1. Te2SeSO8 [Cm]: DFT (PBEsol) unit-cell volume 360.9 Å³, number of formula units Z 2, volume per atom 15.04 Å³
2. Hf4NiGa [P4/mcc]: r2SCAN meta-GGA conventional cell volume (Z = 2) 224.6 Å³
3. Ca2LaPt [#63]: r2SCAN meta-GGA cell volume V (16 atoms) 513.8 Å³
4. Rb3Ce3TiTe8 [#166]: r2SCAN+rVV10 cell volume V (hexagonal axes) 1817 Å³, number of atoms in the cell 45